Simulation summary

marcasite-type FeSe2 was studied in r²SCAN, where its unit-cell volume equals 98.70 Å³ and its number of formula units Z equals 2.

Hf3Mn2Pd [P4/mmm, #123] was studied in r²SCAN, where its unit cell volume equals 97.62 Å³, its number of formula units Z equals 1 and its volume per atom equals 16.27 Å³.